## V2CrCoIr2Al2 in P-4m2, tetragonal
r2SCAN results
nearest-neighbour Co–Al distance: 2.54 angstrom
nearest-neighbour Ir–Al distance: 2.54 angstrom
nearest-neighbour V–Cr distance: 2.56 angstrom
nearest-neighbour V–Ir distance: 2.56 angstrom

## RaV2(P2O7)2 in P-1, triclinic
r2SCAN+U results
3d-projected electron count per V site in the occupied bands: 3.0
normalized first moment of the occupied V 3d projected density of states about the VBM: -2.37 eV
3p-projected electron count per P site in the occupied bands: 1.1
normalized first moment of the occupied P 3p projected density of states about the VBM: -7.05 eV
2p-projected electron count per O site in the occupied bands: 5.0
normalized first moment of the occupied O 2p projected density of states about the VBM: -4.66 eV

## LaCo2Ge in P63/mmc, hexagonal
r2SCAN results
net magnetic moment μ: 0.71 Bohr magnetons per atom

## Ti2Pt2InSb in I-42d, tetragonal
MACE-MPA-0 (machine-learned potential) results
wavenumber of the lowest-lying optical phonon at the Brillouin zone centre (negative if imaginary): 83.41 cm⁻¹

## PbSrHf2O6 in P4/mmm, at 6 GPa
LAK results
volume per atom: 13.8 Å³/atom

## Bi_Ge or Bi_Si at the Si0.75Ge0.25/Si(110) interface, 1.19·10¹⁴ at./cm²
r2SCAN results
remark: the alloy is an ordered stand-in
solute segregation energy ΔE_seg referenced to a bulk-like site in Si: -0.02 eV
E(solute at interface) − E(solute in bulk Si0.75Ge0.25): -0.01 eV
dopant energy difference (Si0.75Ge0.25 interior minus Si interior): -0.01 eV

## CuInSiS4 in I-4, tetragonal, at the lattice parameters of CuInSiSe4
r2SCAN results
remark: without LO-TO splitting
highest Γ-point phonon frequency: 464 cm⁻¹

## LuPt7 in Fm-3m, cubic
HSE06 results
calculated Eg: 0.00 eV

## fcc Co(110) deposited on monoclinic V2O5(001)
r2SCAN+rVV10 results
shortest film–substrate distance: 1.81 angstrom
potential step due to the interface dipole: -2.76 eV

## rubidium chloroplatinate in Fm-3m, cubic, interstitial H atom, at the chemical potential limit most favorable to the defect
r2SCAN+rVV10 with HSE06 band edges results
defect formation energy with EF halfway between the VBM and CBM: 0.98 eV

## BaSr2Ge3S9 in P-1, triclinic
HSE06 results
calculated lowest direct bandgap: 3.41 eV
calculated electronic band gap Eg with SOC included: 3.39 eV

## WTeSe/InSe bilayer
r2SCAN+rVV10 with HSE06 band edges results
remark: this method failed a lab check: barrier for holes
valence-band edge of the bottom layer above that of the top layer: -1.02 eV

## Ce3InS6 in P21212, orthorhombic
r2SCAN results
energy separation between the spin-up and spin-down valence band maxima: 0.24 eV
absolute difference between majority- and minority-spin CBM energies: 0.05 eV

## Ti4Co2Ga5 in P2/m, monoclinic
r2SCAN results
single-crystal elastic constant C46: 3.1 GPa

## lanthanum orthoborate in Ama2, orthorhombic
HSE06 results
calculated Eg: 5.91 eV

## CaNiRu in Imma
r2SCAN results
net magnetization: 0.19 T
spin polarization at the Fermi level: -39 %